At the PBEsol level, Ga4AlSb5 (Imm2) shows a formation energy per atom of -0.12 eV atom⁻¹. According to r2SCAN, TiRh5Ga4 (P4/mmm) has a Ti 3d PDOS at EF (states/eV/Ti atom) of 1.22, a Rh 4d PDOS at EF (states/eV/Rh atom) of 0.35, a Ga 4s PDOS at EF (states/eV/Ga atom) of 0.044 and a Ga 4p PDOS at EF (states/eV/Ga atom) of 0.10. According to PBEsol, ZnAl3 (I4/mmm) has a V/N of 15.8 Å^3/atom. At the HSE06 + SOC level, holes in α-RuP4 (P21/c) shows a Seebeck coefficient α for a doping density of 1e+18/cm³ at 900 K of 730 μV K⁻¹, a Seebeck coefficient α for a doping density of 1e+19/cm³ at 900 K of 534 μV K⁻¹, a Seebeck coefficient α for a doping density of 1e+20/cm³ at 900 K of 337 μV K⁻¹ and a Seebeck coefficient α for a doping density of 1e+21/cm³ at 900 K of 152 μV K⁻¹.